Calculated properties

Ir3MnSi4Y2 (space group P-4m2, no. 115) | r2SCAN | mean Bader charge (Y): 1.80 e | mean Bader charge (Mn): 0.49 e | mean Bader charge (Ir): -2.32 e | mean Bader charge (Si): 0.72 e
BaSn3Zn (space group I4mm, no. 107) | r2SCAN | permittivity at 633 nm (ε1): 4.4 | permittivity at 633 nm (ε2): 23
Ga4As3Sb (space group P-4m2) | r2SCAN | bulk modulus: 66 GPa
P-31m SrSb2O6(10-12) on I-4 ZnGa2S4(100) | r²SCAN+rVV10 with HSE06 band edges | valence offset (film less substrate): -2.36 eV | conduction offset (film less substrate): -1.08 eV
BaCl8In2Zr (space group P2/m, no. 10) | r²SCAN+rVV10 shifted to the HSE06 gap | refractive index at 589 nm (at 27° from a): 1.96 | refractive index at 589 nm (along b): 2.07 | refractive index at 589 nm (at 43° from c): 2.29
sulvanite Cu3NbTe4, I at the Te position | r²SCAN+rVV10 with HSE06 band edges (remark: further charges may be stable) | unpaired electrons (charge +1): 0.00 | unpaired electrons (charge 0): 1
Al2O10Rb2Si3 (space group Fdd2, no. 43) | r2SCAN (remark: signs depend on the cell's orientation) | piezoelectric stress coefficient (e15): 0.23 C/m² | piezoelectric stress coefficient (e24): -0.14 C/m² | piezoelectric stress coefficient (e31): 0.07 C/m² | piezoelectric stress coefficient (e32): 0.15 C/m² | piezoelectric stress coefficient (e33): 0.61 C/m²
Ga3Zr (space group I4/mmm, no. 139) | r2SCAN | mean Bader charge (Zr): 1.28 e | mean Bader charge (Ga): -0.43 e
F5FeSr(001) surface (space group P21/c, no. 14), terminated by F over F and F, from the bulk band edges | HSE06 | surface ionization energy: 10.08 eV
Br6GeLi2Pb (space group R3, no. 146) | r²SCAN+SOC | valence spin splitting: 34 meV | valence spin splitting coefficient α: 0.35 eV Å | conduction spin splitting: 230 meV | conduction spin splitting coefficient α: 0.98 eV Å
trirutile-type MgTa2O6(101) covered by tetragonal MoO2(100) | r²SCAN+rVV10 (remark: this method failed a lab check: work of separation) | work of separation: 1.93 J/m²
Sc6Co5Ir (space group Cmmm) | r2SCAN | volume: 15.7 Å³ per atom
CrCuF6K (space group Pnma, no. 62) | r²SCAN+U | field gradient Vzz (K): 1.05 ×10²¹ V/m² | field gradient's asymmetry (K): 0.59 | quadrupole coupling size (K): 1.53 MHz | highest NQR line (K): 0.806 MHz | field gradient Vzz (Cu): 25.9 ×10²¹ V/m² | field gradient's asymmetry (Cu): 0.33
Al3Ga5N7Sb (space group P3m1, no. 156) | MACE-MPA-0 (machine-learned potential) | bulk modulus: 105 GPa
BaV2SiO8 (space group C2/m) | r2SCAN | shear modulus: 39.8 GPa | Young's modulus: 99.5 GPa | Poisson ratio: 0.25 | density: 3.88 g/cm³ | hydrostatic bulk modulus: 56.4 GPa | universal anisotropy index: 1.3
BaAuZn2Al (space group Imm2) | r2SCAN | field gradient Vzz (Ba): -2.64 ×10²¹ V/m² | field gradient's asymmetry (Ba): 0.42 | quadrupole coupling size (Ba): 15.1 MHz | highest NQR line (Ba): 7.74 MHz | field gradient Vzz (Al): -0.96 ×10²¹ V/m² | field gradient's asymmetry (Al): 0.15
Cs2TeCl2F4 (space group P-1) | r2SCAN | magnetic moment: 0.00 μB per atom
Ba3IrLaO6(11-20) surface (space group R-3c, no. 167), terminated by 2 Ba over 2 O, from the bulk band edges | r2SCAN | surface ionization energy: 2.08 eV
Gd2BiO2 (space group I4/mmm) | PBEsol | magnetic moment: 2.79 μB per atom
Ge2Pd4Sr3 (space group C2/m, no. 12) | r2SCAN | elastic constant (C46): -5.1 GPa
Al2CuNi2PtTi2 (space group P-4m2, no. 115) | r2SCAN | electrons per atom (filled shells, Cu 3d): 9.7 | band centre from the Fermi level (filled shells, Cu 3d): -3.87 eV | electrons per atom (filled shells, Al 3p): 2.7 | band centre from the Fermi level (filled shells, Al 3p): -3.76 eV
Ca6Co3O12Sc (space group C2, no. 5) | r²SCAN+U | calculated least direct gap: 1.64 eV
VB2/InAlAs2(001) Schottky junction | r²SCAN with HSE06 band edges (remark: this method failed its lab check) | electron barrier: 0.40 eV | hole barrier: 0.96 eV
Ga2AlP2Sb (space group I-4m2), at 1.5 GPa | r2SCAN | lowest optical phonon at the zone centre (negative if imaginary): 72.27 cm⁻¹ | mean lattice thermal conductivity at 300 K: 24.06 W/(m K) | lattice thermal conductivity across the c axis at 300 K: 27.51 W/(m K) | mean lattice thermal conductivity at 300 K with a single isotope of each element: 24.55 W/(m K)
Y3ZrN4 (space group Cmmm) | r2SCAN | plasma energy (a): 4.8 eV | plasma energy (b): 4.7 eV | plasma energy (c): 4.9 eV
Hf4N8TaZr3 (space group R-3m, no. 166) | a learned potential, on a structure that the potential relaxed and DFT didn't | volume by a learned potential, on a structure that it relaxed and DFT didn't: 11.51 Å³ per atom | formation energy by a learned potential, on a structure that it relaxed and DFT didn't: -1.788 eV per atom | energy above rivals by a learned potential, on a structure that it relaxed and DFT didn't: 62 meV per atom
MgAg2Zn2Ga2 (space group C2/m) | r2SCAN | absorption of a small sphere in water (400 to 700 nm): 8.9 μm²/μm³ | absorption of a small sphere in water (700 to 1350 nm): 2.1 μm²/μm³
AuNi3Sn2 (space group P63/mmc, no. 194) | mBEEF (remark: doubtful: it includes the strain energy of another functional's geometry) | energy relative to the P6/mmm order with 67% unlike pairs: -67.03 meV/atom
chalcopyrite AgGaSe2 | r²SCAN+rVV10 and r²SCAN | largest longitudinal e: 0.29 C/m² | size of hydrostatic d: 0.0 pC/N | largest thickness coupling k2: 1.0 % | largest clamped film e31f: 0.43 C/m²
ZnCd3S4 (space group P-43m) | HSE06 (remark: doubtful: it includes the strain energy of another functional's geometry) | energy of mixing from ZnS and CdS in the F-43m structure: 9.995 meV/atom
AlGa4La2Pt3 (space group P-4m2, no. 115) | r2SCAN | absorption of a small sphere in water (400 to 700 nm): 21 μm²/μm³ | absorption of a small sphere in water (700 to 1350 nm): 5.8 μm²/μm³
As2CoFe2P4(100) surface (space group P21/c, no. 14), no spin | r2SCAN | surface ionization energy: 5.01 eV